Within PBEsol, with HSE06's band energies, orthorhombic Ag2GeS3 (space group Cmc21, no. 36) is found to have a hole mobility along the highest-mobility axis (full matrix elements) of 35 cm² V⁻¹ s⁻¹, a p-type Seebeck coefficient magnitude predicted by that model for 10¹⁸ carriers/cm³ of 530 μV K⁻¹, a density of states effective mass m*d of holes from HSE06 bands of 1.76 m₀, an n-type weighted mobility μn(md*/m0)^(3/2) of 40 cm² V⁻¹ s⁻¹, a p-type weighted mobility μp(md*/m0)^(3/2) of 57 cm² V⁻¹ s⁻¹ and an ambipolar charge-carrier mobility (μ_amb) of 45 cm² V⁻¹ s⁻¹.